triclinic CuSc₂Ti₅O₁₄ (copper scandium titanium oxide) (space group P-1)
functional: r²SCAN+U
remark: the magnetic order is undecided
magnetic moment per formula unit: 1.00 μB

RbBeAs (space group P4/nmm)
functional: r2SCAN meta-GGA
total magnetic moment per formula unit: 0.00 μB

rhombohedral BaGe₇P₁₂ (space group R-3)
functional: r2SCAN meta-GGA
net moment per formula unit: 0.00 μB

monoclinic PbZrO₄ (lead zirconium oxide) (space group P2/c)
functional: r²SCANh
magnetic moment: 0.00 μB/formula unit

tetragonal Al₂SbP (space group I-42d)
functional: r²SCAN+rVV10
total magnetic moment: 0.00 μB/formula unit

hexagonal intermetallic W₃Pt (space group P6₃/mmc)
functional: r2SCAN meta-GGA
magnetic moment: 0.00 μB/formula unit

tetragonal intermetallic ScZrTiRu₃ (space group P4mm)
functional: r2SCAN meta-GGA
total magnetic moment: 0.00 μB/formula unit

hexagonal intermetallic Eu₃La₄Pd₃ (space group P6₃mc)
functional: PBE+U
remark: another spin order may be lower
net moment: 23.27 μB/formula unit

tetragonal intermetallic ScMn₂Pd₉ (space group P4/mmm)
functional: r2SCAN meta-GGA
magnetic moment: 0.00 μB per formula unit

tetragonal Mg₃HgTe₄ (magnesium mercury telluride) (space group P-4m2)
functional: r²SCAN+rVV10
net moment: 0.00 μB/formula unit

monoclinic intermetallic RhCo₄ (space group C2/m)
functional: r2SCAN meta-GGA
remark: another spin order may be lower
total spin moment per formula unit: 8.27 μB

CePt2 (space group Fd-3m)
functional: BEEF-vdW
net magnetic moment: 1.0 μB/formula unit

rhombohedral gallium oxyhydroxide (GaO(OH)) (space group R3m)
functional: r2SCAN meta-GGA
total magnetization per formula unit: 0.00 μ_B

trigonal WReN₂ (tungsten rhenium nitride) (space group P-3m1)
functional: r2SCAN meta-GGA
magnetic moment: 0.00 μB per formula unit

trigonal HfSeS (space group P3m1)
functional: r²SCAN+rVV10
magnetic moment: 0.00 μB/formula unit

tetragonal intermetallic VFe₂Ir (space group P4/mmm)
functional: r2SCAN meta-GGA
magnetic moment: 3.69 μB/formula unit